Simulation summary

r2SCAN predicts that iron diboride (Pnma) (T/K = 600) has a cubic anharmonicity of the forces at classical thermal amplitudes as a percentage of the harmonic term of 18, a four-phonon scattering as a percentage of all scattering of heat-carrying phonons of 5 and a percentage contribution of tunneling to thermal conductivity of 2.
r2SCAN predicts that tristrontium magnesium disilicate (C2/c) (T/K = 300) has a cubic anharmonicity of the forces at classical thermal amplitudes as a percentage of the harmonic term of 14, a four-phonon scattering as a percentage of all scattering of heat-carrying phonons of 15 and a percentage contribution of tunneling to thermal conductivity of 30.
r2SCAN predicts that barium pyroborate (P-1) (T/K = 300) has a cubic anharmonicity of the forces at classical thermal amplitudes as a percentage of the harmonic term of 14, a four-phonon scattering as a percentage of all scattering of heat-carrying phonons of 21 and a percentage contribution of tunneling to thermal conductivity of 22.
r2SCAN gives L12 Mn3Ge (Pm-3m) (at 600 K) a cubic anharmonicity of the forces at classical thermal amplitudes as a percentage of the harmonic term of 23, a four-phonon scattering as a percentage of all scattering of heat-carrying phonons of 20 and a percentage contribution of tunneling to thermal conductivity of 4.
r2SCAN predicts that CaLaMgAl2Si3O13H (P21/m) (T/K = 600) has a cubic anharmonicity of the forces at classical thermal amplitudes as a percentage of the harmonic term of 19, a four-phonon scattering as a percentage of all scattering of heat-carrying phonons of 15 and a percentage contribution of tunneling to thermal conductivity of 46.
r2SCAN gives CuYSrSe2S (Cmcm) (T/K = 300) a cubic anharmonicity of the forces at classical thermal amplitudes as a percentage of the harmonic term of 20, a four-phonon scattering as a percentage of all scattering of heat-carrying phonons of 13 and a percentage contribution of tunneling to thermal conductivity of 7.
r2SCAN+rVV10 gives Cu2MgSiTe3S (Cm) (at 600 K) a cubic anharmonicity of the forces at classical thermal amplitudes as a percentage of the harmonic term of 29, a four-phonon scattering as a percentage of all scattering of heat-carrying phonons of 22 and a percentage contribution of tunneling to thermal conductivity of 5.